First-principles data

Q: What does HSE06 + spin-orbit coupling give for an InAsP (81.25% P)/InGaAs (43.75% In) heterostructure, coherently strained to (001)-oriented InP?
A: The electron barrier from the first layer into the second is -0.211 eV, the hole barrier from the first layer into the second is -0.328 eV, the theoretical first layer's gap is 1.166 eV and the theoretical second layer's gap is 0.627 eV.

Task: estimate the HSE06 + spin-orbit coupling result for an AlSb/InAs0.125P0.5Sb0.375 heterostructure, coherently strained to (001)-oriented InAs.
Answer: electron barrier from the first layer into the second -0.960 eV, hole barrier from the first layer into the second -0.010 eV, theoretical first layer's gap 1.419 eV and theoretical second layer's gap 0.449 eV

Task: estimate the HSE06 + spin-orbit coupling result for a Zn0.125Mg0.875S0.75Te0.25/CdS heterostructure, coherently strained to (001)-oriented InP.
Answer: electron barrier from the first layer into the second -1.214 eV, hole barrier from the first layer into the second 0.364 eV, theoretical first layer's gap 2.943 eV and theoretical second layer's gap 2.092 eV

Task: estimate the HSE06 + spin-orbit coupling result for an In0.5625Ga0.4375As0.125Sb0.875/GaSb heterostructure, coherently strained to (110)-oriented InAs.
Answer: electron barrier from the first layer into the second 0.255 eV and theoretical second layer's gap 0.619 eV